| Formula | Symmetry | Theory | Remark | Total spin moment [μB per formula unit] |
|---|---|---|---|---|
| cubic FeMnTi2 | Fm-3m, #225 | LDA | - | 0.39 |
| trigonal barium antimonate (BaSb2O6) | P-31m, #162 | GGA-PBE | - | 0.00 |
| tetragonal Be5PoTe4 | I-4m2, #119 | r²SCAN+rVV10 | - | 0.00 |
| tetragonal VHfCo2 | P4/mmm, #123 | PBEsol+SOC | another spin order may be lower | 3.02 |
| RuB2 | Pmmn | GGA-PBE | - | 0.00 |
| TiCr2AlC2 | P63/mmc | AM05 | other calculations of this phase find no net moment | 1.25 |
| orthorhombic AuGdBaSe3 | Cmcm, #63 | r²SCAN+rVV10 | - | 0.00 |
| orthorhombic osmium oxide tetrafluoride (OsOF4) | P2_12_12_1, #19 | r²SCAN+rVV10 | - | 0.00 |
| orthorhombic Fe6TaSi6 | Cmmm, #65 | GGA-PBE | doubtful | 0.00 |
| tetragonal Au4Pt5 | I4/mmm, #139 | r²SCAN | - | 0.00 |
| Heusler SnCo2Sc | - | r²SCAN | - | 0.00 |
| ScIr4Zn3 | Cmmm | r²SCAN | - | 0.00 |
| rhombohedral Be3Zr | R-3m, #166 | r²SCAN | - | 0.81 |
| tetragonal Al2ZnNi4Ge | I4/mmm, #139 | r²SCAN | - | 0.00 |
| AgBi2O2Br3 | I4/mmm | r²SCANh | - | 0.00 |
| CaRe2Si2 | Imma | r²SCAN | - | 0.00 |
| cubic perovskite BaMoO3 | Pm-3m | GGA-PBE | - | 0.00 |
| ZrZnGa22As24 | P1 | r²SCAN | - | 0.00 |
| hexagonal Al3Zr5C | P6_3/mcm, #193 | r²SCAN | - | 0.00 |
| monoclinic CuN4O10 | P2_1/m, #11 | r²SCAN+rVV10 | - | 0.00 |
| cubic Sn2Sr6NH | Fm-3m, #225 | r²SCAN | - | 0.00 |
| trigonal Al2Ir3Fe | P-3m1, #164 | r²SCAN+rVV10 | - | 4.43 |
| W2CoNi | I4/mmm | LDA | - | 0.00 |
| orthorhombic TiHgK2O4 | Amm2, #38 | r²SCAN+rVV10 | - | 0.00 |
| trigonal Mo32SeS63 | P3m1, #156 | r²SCAN+rVV10 | - | 0.00 |
| TbNi2B6 | Cmmm | GGA-PBEsol | 4f moments left out | 0.00 |
| monoclinic V3Hf2P2 | C2/m, #12 | r²SCAN | - | 0.00 |
| hexagonal Ga2Be4Th5Si5 | P-6m2, #187 | r²SCAN | - | 0.00 |
| PdPt2As | Cmcm | r²SCAN | - | 0.00 |
| tetragonal Al5Ni2CoRu2 | P4/mmm, #123 | HSE06 | another spin order may be lower | 0.65 |
| cubic NiMgTe | F-43m, #216 | r²SCAN+rVV10 | - | 0.00 |
| monoclinic TaCr2Hg2Se6 | C2/m, #12 | r²SCAN+rVV10 | - | 5.34 |